Simulation summary

At the PBE level, CrV2N3 in P-62m shows a total magnetic moment of 0.00 μB/formula unit.
According to revTPSS, rhombohedral manganese(III) sulfide in No. 167 has a total magnetic moment of 0.00 μB/formula unit.
According to r²SCAN, tetragonal TaHf4ScGe4 in No. 83 has a magnetic moment of 0.73 μB/formula unit.
According to PBEsol, tetragonal CuFe4Sc5 in No. 123 (remark: another spin order may be lower) has a total spin moment of 1.67 μB/formula unit.
According to HSE12, tetragonal CoMn2Ge in No. 123 (remark: doubtful: it relaxed to a cell whose proportions differ from the given one's by over 8%) has a magnetic moment per formula unit of 10.4 μB.
At the WC level, Co7Mo6 mu phase shows a total magnetic moment of 1.72 μB per formula unit.
At the PBEsol level, orthorhombic Ni2Cu6Ru in No. 71 (remark: another spin order may be lower) shows a total magnetic moment of 1.48 μB/formula unit.
According to r²SCAN, tetragonal Sn3Ni12Sc in No. 123 (remark: the magnetic order is undecided) has a net magnetic moment per formula unit of 1.01 μB.
At the r²SCAN+U level, triclinic GeV2O6 in No. 2 (remark: the magnetic order is undecided) shows a total spin moment per formula unit of 2.00 μB.
According to PBE+U, monoclinic FeEu2O3 in No. 15 (remark: another spin order may be lower) has a total magnetic moment of 18.0 μB per formula unit.
At the r²SCAN+U level, monoclinic V3O4 in No. 15 shows a net magnetic moment of 0.00 μB per formula unit.
At the r²SCAN level, orthorhombic Sc3SiB6 in No. 51 shows a magnetic moment per formula unit of 0.00 μB.
At the r²SCAN level, tetragonal calcium hydride fluoride in No. 129 shows a magnetic moment of 0.00 μB per formula unit.
At the r²SCAN+rVV10 level, SiAs2 in I-4 shows a magnetic moment per formula unit of 0.00 μB.
According to r²SCAN, orthorhombic Th4Sr2H13 in No. 25 has a net magnetic moment per formula unit of 0.00 μB.
At the r²SCAN level, trigonal CaSrNaNF2 in No. 156 shows a magnetic moment of 0.00 μB per formula unit.
According to r²SCAN, tetragonal ZnCuZrHf in No. 99 has a magnetic moment of 0.81 μB/formula unit.
At the r²SCAN level, rhombohedral Ru3CoSb9Te3 in No. 146 shows a total spin moment of 0.00 μB/formula unit.
According to r²SCAN, hexagonal nickel nitride in No. 182 has a total magnetic moment of 0.00 μB/formula unit.
According to r²SCAN+rVV10, tetragonal InZn2LiO4 in No. 82 has a magnetic moment of 0.00 μB per formula unit.
According to HSEsol, tetragonal PrTeCl in No. 129 (remark: other calculations of this phase find no net moment) has a total spin moment of 2.00 μB per formula unit.
At the HSEsol level, cubic PtFe4Cr in No. 216 shows a net magnetic moment per formula unit of 16.24 μB.
At the vdW-DF-cx level, full-Heusler Co2TiGe shows a total spin moment of 1.68 μB/formula unit.
At the r²SCAN level, hexagonal Nb2Ti3BSb3 in No. 193 shows a net moment of 0.00 μB per formula unit.
At the r²SCAN level, trigonal InAgAu2Co in No. 156 (remark: another spin order may be lower) shows a magnetic moment of 2.00 μB per formula unit.
According to r²SCANh, monoclinic GaHg17Mg18S36 in No. 5 has a net magnetic moment per formula unit of 0.00 μB.
According to r²SCAN+rVV10, BiAuSe2 in C2/m has a total spin moment per formula unit of 0.00 μB.
According to r²SCAN, orthorhombic perovskite VCaO3 (remark: the magnetic order is undecided) has a net moment per formula unit of 1.0 μB.
At the r²SCAN level, tetragonal SnGeO4 in No. 82 shows a magnetic moment per formula unit of 0.00 μB.
According to r²SCAN, orthorhombic Fe2CaO5 in No. 59 has a magnetic moment per formula unit of 0.00 μB.
According to r²SCAN, LiNbO3-type ferrous titanate (remark: the magnetic order is undecided) has a magnetic moment per formula unit of 0.00 μB.
At the r²SCAN level, trigonal Ti29N30 in No. 156 shows a total magnetic moment of 0.00 μB per formula unit.